When Ag3SF (space group R3, no. 146) is calculated with r2SCAN meta-GGA, the hole mass (in the ab plane) is 1.6 m_e and the hole mass (along c) is 1.0 m_e.

When LaRb3Te2O9 (space group P63/mmc, no. 194) is calculated with r2SCAN meta-GGA, the energy above hull is 0.0 meV/atom, the cohesive energy is 4.36 eV/atom, the density is 5.32 g/cm³ and the formation energy with spin-orbit coupling is -1.934 eV/atom.

When Zr5Ge3 (space group P63/mcm, no. 193) is calculated with HSE06 hybrid DFT, the formation energy is -0.9 eV per atom.

We ran r2SCAN meta-GGA on NiYSrO4 (space group I4mm, no. 107) and found that its Curie Weiss temperature is 688 K.

We ran r2SCAN meta-GGA on ZnRh2Fe (space group Fm-3m, no. 225) and found that its permittivity at 633 nm (ε1) is 7.3 and its permittivity at 633 nm (ε2) is 35.

We ran r2SCAN+U on Pu2NaCs3Br9 (space group P-3m1, no. 164) and found that its sizes of spin moments (with spin-orbit coupling, Pu) is 5.01 μB and its net spin moment (with spin-orbit coupling) is 10.72 μB per formula unit.

We ran r2SCAN meta-GGA on Sc6BiO12 (space group R-3, no. 148) and found that its mean on site force constant (Bi) is 406 N/m, its mean on site force constant (Sc) is 175 N/m and its mean on site force constant (O) is 173 N/m.

We ran r2SCAN+D3(BJ) on C14H18Ag2Cl4N2 (space group C2/m) (+1.5% biaxial strain in the (001) plane) (remark: doubtful) and found that its hole mass (harmonic mean over directions) is 3.128 m_e.

We ran r2SCAN with HSE06 band edges on a native Ge interstitial in olivine-type Mg2GeS4 (defect formation energy minimized over growth conditions) (remark: further charges may be stable) and found that its formation energy with Fermi level in mid gap is 2.53 eV.

When tetragonal La2O2Te(102)/tetragonal PbTiO3(100) is calculated with r2SCAN+rVV10, the work of separation is 1.64 J/m², the shortest distance across is 1.87 Å and the interface dipole is -0.726 eV.

When K3MnO4 (space group P213) is calculated with r2SCAN+U, the effective density of valence states at 300 K is 4.6e+20 per cm³, the distance to the next valence band of its spin is 0.00 eV and the distance to the valence top of the other spin is 1.24 eV.

We ran HSE12 on Cu2BaO3 (space group Cmmm, no. 65) and found that its lowest optical phonon at the zone centre (negative if imaginary) is 112.2 cm⁻¹.

We ran r2SCAN meta-GGA on Zn17Gd2 (space group R-3m, no. 166) and found that its net magnetic moment is 0.0 μB per atom.

We ran revTPSS on ZrCo6P4 (space group P-6m2) and found that its calculated band gap is 0.0 eV.

We ran r2SCAN meta-GGA on Ir6Ca4O19 (space group I23, no. 197) and found that its electrons per atom (filled shells, Ir 5d) is 6.4, its band centre from the Fermi level (filled shells, Ir 5d) is -4.31 eV, its electrons per atom (filled shells, O 2p) is 4.9 and its band centre from the Fermi level (filled shells, O 2p) is -3.99 eV.

We ran r2SCAN meta-GGA on Ga3PdLa2Ge4 (space group P-4m2, no. 115) and found that its quadrupole coupling size (Pd) is 36.9 MHz and its highest NQR line (Pd) is 11.1 MHz.